Computed values

PBE gives β1-trinickel silicide a volume of 10.8 Å^3/atom.

PBE predicts that ordered Rb$_{0.2}$Na$_{0.2}$Li$_{0.6}$Br [P2$_1$, no. 4] has a mass per unit volume of 2.79 g/cm3, a signed distance to the hull of all other phases (positive above) of 27 meV atom⁻¹ and a cohesive energy per atom of 2.95 eV/atom.

PBEsol gives a sheet of NiO8Cl2 (+0.5% biaxial strain in its plane) a mean distance to the closest neighbouring atom of 1.511 Å, a thickness between the outermost atoms of 6.308 Å, a shortest Ni nearest-neighbour distance of 2.031 Å and a longest Ni bond length in the first coordination shell of 2.031 Å.

PBEsol gives CdAgBr$_3$ [R3c, no. 161] a volume of 26.7 Å^3/atom.